MoS2 [P6_3/mmc] by HSE06+D3 => conventional cell volume 99.78 Å³, number of formula units Z 2
SrMgAg5 [I-4m2] by r2SCAN+D4 => conventional cell volume (Z = 2) 285.9 Å³, volume per atom 20.42 Å³
HgZn2SSe2 [P1] by HSE06 => conventional cell volume 143.3 Å³, number of atoms in the cell 6
InSbTe3 [R3m] by PBE+D3(BJ) => conventional cell volume (hexagonal axes) 462.7 Å³, number of formula units Z 3, volume per atom 30.85 Å³
ordered CdS0.2Te0.8 [Cm] by PBEsol => conventional cell volume (20 atoms) 640.3 Å³, volume per atom 32.02 Å³
P4Te3 [R-3m] by HSEsol => conventional cell volume (hexagonal axes) 454.9 Å³, number of formula units Z 3
TlH [Fm-3m] by PET-OMAD-S (machine-learned potential) => conventional cell volume 138.5 Å³, number of atoms in the cell 8
HgC4H10S2 [C2/c] by r2SCAN+D4 => conventional cell volume 729.0 Å³, number of formula units Z 4
Sn2GeC2 [R3m] by PBE => conventional cell volume (hexagonal axes) 527.4 Å³, number of atoms in the cell 30, volume per atom 17.58 Å³
In32RhS31 [P1] by r2SCAN => conventional cell volume (64 atoms) 1572 Å³, volume per atom 24.57 Å³
CdHgSSe [P3m1] by optB88-vdW => conventional cell volume 114.9 Å³, number of formula units Z 1
BaPtSe2 [Cmcm] by r2SCAN+rVV10 => conventional cell volume (16 atoms) 449.4 Å³, volume per atom 28.09 Å³
RbPb12MoS14 [R-3] by r2SCAN+rVV10 => conventional cell volume (hexagonal axes, Z = 3) 2195 Å³, volume per atom 26.13 Å³
LaZrN2 [R-3m] by r2SCAN => conventional cell volume (hexagonal axes) 175.4 Å³, number of atoms in the cell 12
TaWCo6 [P4/mmm] by PET-OMat-S (machine-learned potential) => conventional cell volume (Z = 1) 94.46 Å³
AgCu8 [R-3] by PET-MAD-S 1.6 (machine-learned potential) => conventional cell volume (hexagonal axes, Z = 3) 328.6 Å³
CuBiCl4 [R-3m] by MS2 => conventional cell volume (hexagonal axes, Z = 3) 429.0 Å³
K2LiTlI4 [P2/m] by PBEsol => conventional cell volume 307.4 Å³, number of atoms in the cell 8
SnSi2Ge3 [C2] by PBE => conventional cell volume (Z = 2) 293.4 Å³
SnSi7 [I-42m] by PBEsol => conventional cell volume 344.6 Å³, number of formula units Z 2
Cr2HfZr2S8 [C2/m] by r2SCAN (remark: doubtful) => conventional cell volume 547.3 Å³, number of atoms in the cell 26, volume per atom 21.05 Å³
Ba2RhPd [R3m] by r2SCAN => conventional cell volume (hexagonal axes, Z = 3) 456.4 Å³
CsCdSb [I4_1md] by HSEsol => conventional cell volume 442.9 Å³, number of formula units Z 4
VO2F [C2/c] by r2SCAN+U+rVV10 => conventional cell volume 407.4 Å³, number of atoms in the cell 32, volume per atom 12.73 Å³
Li3Hg2In3S8 [P-4] by HISS => conventional cell volume (Z = 1) 371.1 Å³
Ti3CoC [Cmcm] by r2SCAN => conventional cell volume (Z = 4) 261.6 Å³
CeCo2Ni3 [Cmmm] by r2SCAN => conventional cell volume 163.1 Å³, number of formula units Z 2, volume per atom 13.59 Å³
Mg2Ir12Si7 [P-6] by r2SCAN => conventional cell volume 306.0 Å³, number of formula units Z 1
ordered Ga0.5Al1.5NP [Pm] by PET-OMat-S (machine-learned potential) => conventional cell volume 121.5 Å³, number of atoms in the cell 8, volume per atom 15.19 Å³
V4SiSnC2 [P-6m2] by PET-MAD-S 1.6 (machine-learned potential) => conventional cell volume 98.22 Å³, number of formula units Z 1
ordered In0.8Ga0.2P [I-4] by rev-vdW-DF2 => conventional cell volume 504.8 Å³, number of atoms in the cell 20
MnPt2 [Immm] by PBE => conventional cell volume (6 atoms) 89.76 Å³